Simulation summary

Calculations on triclinic bismuth tantalate with r2SCAN yield an elastic constant C44 of 48.9 GPa, an elastic constant C55 of 77.0 GPa, an elastic constant C66 of 61.2 GPa, an elastic constant C14 of 8.4 GPa, an elastic constant C15 of 14.5 GPa and an elastic constant C16 of 21.6 GPa.
With r2SCAN, we obtain for MgAu3 in Cmcm an elastic constant C44 of 26.6 GPa, an elastic constant C55 of 28.2 GPa and an elastic constant C66 of 39.4 GPa.
Calculations on K3GdBr3Cl3 in R3 with r2SCAN+rVV10 yield an elastic constant C11 of 29.0 GPa, an elastic constant C12 of 18.4 GPa, an elastic constant C13 of 12.8 GPa, an elastic constant C33 of 15.3 GPa, an elastic constant C44 of 6.7 GPa and an elastic constant C14 of -1.4 GPa.
With r2SCAN, we obtain for V4CoRu5 in P4/mmm an elastic constant C11 of 391 GPa, an elastic constant C12 of 187 GPa, an elastic constant C13 of 173 GPa, an elastic constant C33 of 370 GPa, an elastic constant C44 of 111 GPa and an elastic constant C66 of 123 GPa.
Calculations on V7(PO4)6 in P-1 with r2SCAN+U yield an elastic constant C44 of 68.7 GPa, an elastic constant C55 of 55.8 GPa, an elastic constant C66 of 58.2 GPa, an elastic constant C14 of -12.0 GPa, an elastic constant C15 of -19.7 GPa and an elastic constant C16 of -1.3 GPa.
Calculations on Zr2Se3 in C2/c with r2SCAN yield an elastic constant C11 of 133 GPa, an elastic constant C12 of 41.2 GPa, an elastic constant C13 of 54.0 GPa, an elastic constant C22 of 146 GPa, an elastic constant C23 of 59.5 GPa and an elastic constant C33 of 125 GPa.
Calculations on Mg2ZnTe3 in Cc with r2SCAN+rVV10 and r2SCAN yield an elastic constant C46 of -5.9 GPa.
With r2SCAN, we obtain for Ti12TaSn3 in Pmmm an elastic constant C44 of 45.1 GPa, an elastic constant C55 of 51.4 GPa and an elastic constant C66 of 50.8 GPa.
With r2SCAN, we obtain for V3WMn2 in P4/mmm an elastic constant C11 of 272 GPa, an elastic constant C12 of 40.6 GPa, an elastic constant C13 of 57.9 GPa, an elastic constant C33 of 298 GPa, an elastic constant C44 of 94.7 GPa and an elastic constant C66 of 97.3 GPa.
With r2SCAN, we obtain for La2Pd3Ga4Sn in P-4m2 an elastic constant C11 of 139 GPa, an elastic constant C12 of 64.2 GPa, an elastic constant C13 of 85.4 GPa, an elastic constant C33 of 143 GPa, an elastic constant C44 of 35.6 GPa and an elastic constant C66 of 17.0 GPa.
With r2SCAN+U, we obtain for Ba2NiRuO6 in Fm-3m an elastic constant C11 of 212 GPa, an elastic constant C12 of 108 GPa and an elastic constant C44 of 87.0 GPa.
With r2SCAN, we obtain for LaFeN3 in P-1 an elastic constant C44 of 45.1 GPa, an elastic constant C55 of 69.0 GPa, an elastic constant C66 of 27.8 GPa, an elastic constant C14 of -3.7 GPa, an elastic constant C15 of -47.6 GPa and an elastic constant C16 of -14.4 GPa.
Calculations on Pt2B in P2_1/c with r2SCAN yield an elastic constant C11 of 445 GPa, an elastic constant C12 of 148 GPa, an elastic constant C13 of 141 GPa, an elastic constant C22 of 390 GPa, an elastic constant C23 of 155 GPa and an elastic constant C33 of 489 GPa.
With r2SCAN, we obtain for Sr2TiO3F2 in P4/nmm an elastic constant C11 of 178 GPa, an elastic constant C12 of 72.7 GPa, an elastic constant C13 of 75.5 GPa, an elastic constant C33 of 115 GPa, an elastic constant C44 of 39.8 GPa and an elastic constant C66 of 69.7 GPa.
With r2SCAN, we obtain for Fe2CoB2 in P4/mbm an elastic constant C11 of 440 GPa, an elastic constant C12 of 153 GPa, an elastic constant C13 of 167 GPa, an elastic constant C33 of 349 GPa, an elastic constant C44 of 204 GPa and an elastic constant C66 of 153 GPa.
Calculations on C7H7ClCuNO2 in P21/c with r2SCAN+rVV10 yield an elastic constant C11 of 24.0 GPa, an elastic constant C12 of 8.5 GPa, an elastic constant C13 of 11.8 GPa, an elastic constant C22 of 71.8 GPa, an elastic constant C23 of 20.7 GPa and an elastic constant C33 of 20.7 GPa.
With r2SCAN+U, we obtain for Y2CoPdO6 in P2_1/c an elastic constant C46 of 5.6 GPa.
Calculations on Tb3CuSnS7 in P6_3 with r2SCAN yield an elastic constant C11 of 117 GPa, an elastic constant C12 of 41.3 GPa, an elastic constant C13 of 49.7 GPa, an elastic constant C33 of 76.9 GPa and an elastic constant C44 of 32.4 GPa.
With r2SCAN+U and HSE06, we obtain for MnCr2SnO6 in R3 an elastic constant C15 of 0.4 GPa.
With r2SCAN+rVV10, we obtain for Fe2NbTe3 in P2_1/m an elastic constant C46 of 13.6 GPa.
With r2SCAN+rVV10, we obtain for C5H5N2NaO4 in P-1 an elastic constant C24 of 1.2 GPa, an elastic constant C25 of 0.1 GPa, an elastic constant C26 of 7.2 GPa, an elastic constant C34 of 7.9 GPa, an elastic constant C35 of -0.5 GPa and an elastic constant C36 of 3.2 GPa.
With r2SCAN, we obtain for Pt2Cu3Au in P4/mmm an elastic constant C11 of 287 GPa, an elastic constant C12 of 137 GPa, an elastic constant C13 of 175 GPa, an elastic constant C33 of 205 GPa, an elastic constant C44 of 88.2 GPa and an elastic constant C66 of 56.5 GPa.
With r2SCAN, we obtain for K5ThF9 in Cmc2_1 an elastic constant C11 of 68.5 GPa, an elastic constant C12 of 24.2 GPa, an elastic constant C13 of 26.3 GPa, an elastic constant C22 of 61.9 GPa, an elastic constant C23 of 19.5 GPa and an elastic constant C33 of 34.4 GPa.
Calculations on YGa in Cmcm with r2SCAN yield an elastic constant C11 of 116 GPa, an elastic constant C12 of 43.6 GPa, an elastic constant C13 of 52.3 GPa, an elastic constant C22 of 144 GPa, an elastic constant C23 of 33.9 GPa and an elastic constant C33 of 130 GPa.
With r2SCAN, we obtain for Ba2IrO4 in I4_1/acd an elastic constant C11 of 222 GPa, an elastic constant C12 of 106 GPa, an elastic constant C13 of 69.9 GPa, an elastic constant C33 of 171 GPa, an elastic constant C44 of 39.4 GPa and an elastic constant C66 of 61.2 GPa.
Calculations on Ta2NiSe6 in C2/m with r2SCAN+rVV10 yield an elastic constant C46 of -6.6 GPa.
With r2SCAN, we obtain for Sr7NbSi2N9 in P2_1/m an elastic constant C44 of 41.2 GPa, an elastic constant C55 of 60.6 GPa, an elastic constant C66 of 49.6 GPa, an elastic constant C15 of -13.4 GPa, an elastic constant C25 of 7.7 GPa and an elastic constant C35 of -27.6 GPa.
With r2SCAN, we obtain for Mn6Ga2CN in Fm-3m an elastic constant C11 of 246 GPa, an elastic constant C12 of 60.8 GPa and an elastic constant C44 of 67.9 GPa.
With r2SCAN, we obtain for ScTi5N6 in C2/m an elastic constant C11 of 533 GPa, an elastic constant C12 of 148 GPa, an elastic constant C13 of 161 GPa, an elastic constant C22 of 537 GPa, an elastic constant C23 of 159 GPa and an elastic constant C33 of 524 GPa.
With r2SCAN+U, we obtain for manganese(II) hydrogen sulfate in P2_1/c an elastic constant C46 of 1.1 GPa.
With r2SCAN+rVV10, we obtain for C10H16O10Zn in P-1 an elastic constant C44 of 8.3 GPa, an elastic constant C55 of 26.1 GPa, an elastic constant C66 of 10.4 GPa, an elastic constant C14 of 6.1 GPa, an elastic constant C15 of 20.9 GPa and an elastic constant C16 of 7.1 GPa.
Calculations on Ho2CdS4 in Fd-3m with r2SCAN+rVV10 yield an elastic constant C11 of 93.5 GPa, an elastic constant C12 of 62.0 GPa and an elastic constant C44 of 31.6 GPa.